Simulation summary

- inverse trirutile Cr2WO6 (P42/mnm): r2SCAN+rVV10 total magnetic moment 0.00 μB/formula unit
- trigonal SnBe11Se12 (#162): HSE06 total magnetic moment 0.00 μB/formula unit
- monoclinic Cu4Ba3Sb4 (#12): r²SCAN total magnetic moment 0.00 μB/formula unit
- CsPbI2Br perovskite (P4/mmm): r2SCAN+rVV10 total magnetic moment 0.00 μB/formula unit
- cubic CoNaCs2F6 (#225): TPSS (remark: other calculations of this phase find no net moment) total magnetic moment 4.0 μB/formula unit
- monoclinic silver dinitrate (#14): r2SCAN+rVV10 total magnetic moment 1.00 μB/formula unit
- rhombohedral perovskite lanthanum manganese oxide: WC total magnetic moment 3.99 μB/formula unit
- Sn3RuMoO4 (R3m): GGA-PBE total magnetic moment 0.00 μB/formula unit
- triclinic V2IBr5 (#1): r2SCAN+U+rVV10 total magnetic moment 0.00 μB/formula unit
- tetragonal Be12Mo (#139): r²SCAN total magnetic moment 0.00 μB/formula unit
- cubic ZnRhFeTa (#216): r²SCAN total magnetic moment 0.00 μB/formula unit
- Mo3Cr (Fm-3m): r²SCAN total magnetic moment 0.3 μB/formula unit
- tetragonal NiPt3 (#123): WC total magnetic moment 1.48 μB/formula unit
- KYMo3O8 (R-3m): r2SCAN+rVV10 total magnetic moment 0.00 μB/formula unit
- hexagonal InLu4N3 (#194): r²SCAN total magnetic moment 0.00 μB/formula unit
- rhombohedral RhKO3 (#148): r²SCAN total magnetic moment 0.00 μB/formula unit
- HoOCl (R-3m): r2SCAN+rVV10 (remark: 4f moments left out) total magnetic moment 0.00 μB/formula unit
- orthorhombic MoMg3N4 (#31): r²SCAN total magnetic moment 0.00 μB/formula unit
- 1T-stannic selenide (#164): r2SCAN+rVV10 total magnetic moment 0.00 μB/formula unit
- monoclinic Cd13Fe (#12): GGA-PBEsol (remark: another spin order may be lower) total magnetic moment 1.84 μB/formula unit
- trigonal VMoS2Te2 (#156): HSE06 (remark: another spin order may be lower) total magnetic moment 1.00 μB/formula unit
- monoclinic IrPt2O6 (#14): r²SCAN total magnetic moment 0.00 μB/formula unit
- orthorhombic Rh4CaSrB4 (#22): r²SCAN total magnetic moment 0.00 μB/formula unit
- orthorhombic trizirconium tetranitride (#65): r²SCAN total magnetic moment 0.00 μB/formula unit
- tetragonal Ni3Y4O10 (#139): r²SCAN (remark: another spin order may be lower) total magnetic moment 3.99 μB/formula unit
- orthorhombic SnPd: r²SCAN total magnetic moment 0.00 μB/formula unit
- orthorhombic Ta4Ni2S7O5 (#38): HSE12 (remark: another spin order may be lower) total magnetic moment 2.00 μB/formula unit
- orthorhombic AgMg2 (#74): r²SCAN total magnetic moment 0.00 μB/formula unit
- Lu3Hf4Nb3O20 (P-1): r2SCANh total magnetic moment 0.00 μB/formula unit
- rhombohedral barium silicide (#166): r²SCAN total magnetic moment 0.00 μB/formula unit
- rhombohedral WUO6 (#148): r2SCANh total magnetic moment 0.00 μB/formula unit
- monoclinic Cu2Ni2Co3 (#12): HSE03 (remark: another spin order may be lower) total magnetic moment 7.64 μB/formula unit